DFT results

Crystal  Space group  Case  Method  Remark  Result
TmAgO2  R-3m  -  DFT-HSE06  -  E_form -2.42 eV/atom
Ti6IrAs2  P-62m  -  DFT-r2SCAN  -  net magnetization 0.00 Bohr magnetons per atom
monoclinic Al2BaP2  #14  -  DFT-r2SCAN  -  root-mean-square displacement of Ba along one axis at 0 K 0.042 Å; root-mean-square displacement of Al along one axis at 0 K 0.053 Å; root-mean-square displacement of P along one axis at 0 K 0.052 Å
monoclinic CaGaO5Sb  #15  -  DFT-r2SCAN  -  low-frequency dielectric constant 11.9
monoclinic Co3Ir3Ni2  #12  -  DFT-r2SCAN  -  magnitude of m_s(Co) with SOC 2.01 μB; magnitude of m_s(Ni) with SOC 0.86 μB; magnitude of m_s(Ir) with SOC 0.60 μB; total m_s (with SOC) 9.10 μB per formula unit
rutile O2V  #136  -  r²SCAN+U  -  hole effective mass in the ab plane 2.9 m_e; hole effective mass along [001] 1.3 m_e
AlSb(001)/Zr3Ga2 interface  -  -  DFT-r2SCAN  -  interface energy per unit area 0.33 J m⁻²
orthorhombic CrFe2Rh3  #65  -  DFT-r2SCAN  -  distance between the nearest iron and rhodium atoms 2.54 Å; distance between the nearest chromium and rhodium atoms 2.64 Å
hexagonal B4HoNb  #191  -  DFT-PBEsol  -  room-temperature resistivity 7.7 micro-ohm cm
monoclinic GaITe  #14  -  r²SCAN+rVV10  -  volume 35.1 Å^3/atom
NaLiTe  Pnma  -  an independent-particle absorption spectrum (r²SCAN, shifted to HSE06's gap)  -  theoretical maximum solar cell efficiency for a film 50 nm thick 0.8 %; theoretical energy of the absorption threshold above the fundamental gap 0.11 eV
tetragonal B4Fe4Hf  #137  -  DFT-r2SCAN  -  principal EFG component V_zz at the B site -0.67 ×10²¹ V/m²; EFG asymmetry parameter η at the B site 0.54; size of the B NMR quadrupolar coupling C_Q 0.660 MHz; highest B NQR frequency 0.346 MHz
tetragonal Cd3Mg2S4Te  #119  -  HSE06 + spin-orbit coupling  -  carrier concentration n = p in the undoped material at 900 K 1.3e+15 per cm³
rhombohedral C3N6Y2  #167  Hf on the Y site (Hf_Y)  r²SCAN with HSE06 band edges  -  ZPL position for hole capture by a center of charge -1 3.91 eV; d_FC (hole capture, initial charge state -1) 1.29 eV; mean phonon energy ħω for hole capture at q = -1 89 meV; classical activation barrier to radiationless hole capture at a centre of charge -1 1.34 eV; PL band maximum ħω_max for radiative capture of a VBM hole in charge state -1 2.63 eV; full width at half maximum of the emission band at 300 K for hole capture at charge -1 0.82 eV
rhombohedral InSe(0001)/SrMg2As2(0001) interface  -  -  r²SCAN+rVV10 with HSE06 band edges  -  hole barrier from InSe into SrMg2As2 -1.31 eV; electron barrier from SrMg2As2 into InSe -2.05 eV
tetragonal Ni4P4Ta5  #87  -  DFT-r2SCAN  -  α_a (300 K) 7.1 ppm/K; linear thermal expansion coefficient α_b at 300 K 7.1 ppm/K; c-axis CTE at 300 K 8.7 ppm/K
Hf3Y on amorphous HfSiO4  -  -  DFT-r2SCAN  a learned potential made the glass  metal work function after separation from the dielectric 2.863 eV; work of separation with slabs frozen at the interface geometry 3.382 J m⁻²
CeSeBr  P21/c  -  r²SCAN+rVV10  -  energy separation to the next valence band of the same spin 0.00 eV; energy offset to the valence-band maximum of the other spin channel 1.15 eV
orthorhombic Ca3InN3(001)  #63  t_film = 10.0 Å  DFT-HSE06  -  surface electron affinity χ 2.86 eV
monoclinic Ru6ThY2  #12  -  DFT-r2SCAN  -  volume 18.0 Å^3/atom
HfTa(PO4)3  R3c  -  DFT-r2SCAN  -  theoretical band gap 4.38 eV
monoclinic PbS8SrTi2Tl4(011)  #3  -  r²SCAN+rVV10  -  γ_surf 0.39 J m⁻²
tetragonal AsPt5Sc  #123  -  DFT-r2SCAN  -  C33 289.7 GPa; C44 75.27 GPa; Poisson's ratio (Voigt–Reuss–Hill average) 0.337; polycrystalline P-wave velocity 4.404 km s⁻¹; polycrystalline shear wave velocity 2.186 km s⁻¹; elastic Debye temperature θ_D 288.3 K
Fe2Pd8Ag  C2/m  -  DFT-r2SCAN  -  electronic DOS at the Fermi energy 0.59 per eV per atom